{"formula": "cesium niobium fluoride (Cs₂Nb₃F₉)", "sg": "C2/m, no. 12", "xc": "r2SCAN+rVV10", "total spin moment [μB/formula unit]": 0.00}
{"formula": "V-Co compound V₈Co", "sg": "R3̄, no. 148", "xc": "r2SCAN meta-GGA", "remark": "the magnetic order is undecided", "total spin moment [μB/formula unit]": 0.71}
{"formula": "Ta4NiSi", "sg": "P4/mcc", "xc": "r2SCAN+rVV10", "total spin moment [μB/formula unit]": 0.00}
{"formula": "Co-Ni-Pt compound CoNi₃Pt₂", "sg": "P3̄m1, no. 164", "xc": "r2SCAN meta-GGA", "total spin moment [μB/formula unit]": 4.90}
{"formula": "Co₂NBr", "sg": "P3m1, no. 156", "xc": "GGA-PBE", "remark": "doubtful; another spin order may be lower", "total spin moment [μB/formula unit]": 0.94}
{"formula": "Cs2NaLaH6", "sg": "Fm-3m", "xc": "HSE06 hybrid DFT", "total spin moment [μB/formula unit]": 0.00}
{"formula": "LiCrS2", "sg": "P-3m1", "xc": "WC", "remark": "not the ground state", "total spin moment [μB/formula unit]": 3.0}
{"formula": "yttrium iron arsenide (Y₆FeAs₂)", "sg": "P6̄2m, no. 189", "xc": "HSE12", "remark": "another spin order may be lower", "total spin moment [μB/formula unit]": 0.95}